BrPoSc (space group Pmmn, No. 59), freestanding sheet, 1-layer slab | PET-MAD-S 1.6+D3(BJ) (machine-learned potential) | energy of cleavage: 0.25 J/m²
Ga2InPt3 (space group P21/m, No. 11) | r²SCAN | electric field gradient Vzz at In: 7.79 ×10²¹ V/m² | (Vxx − Vyy)/Vzz at the In site: 0.50 | magnitude of the In quadrupole coupling constant: 145 MHz | highest In NQR frequency: 23.7 MHz
BaLa2H8 (space group Immm) | r²SCAN | magnitude of the La quadrupole coupling constant: 28.5 MHz | highest La NQR frequency: 6.11 MHz
MnPd (space group P4/mmm, No. 123), under biaxial strain of +2% in the (001) plane | SevenNet-0 (machine-learned potential) (remark: not the ground state; doubtful: it relaxed to a cell whose proportions differ from the given one's by over 8%) | E(ε) − E(0): -0.014 meV atom⁻¹ | average of the two in-plane principal stresses (tension taken as positive): -0.029 GPa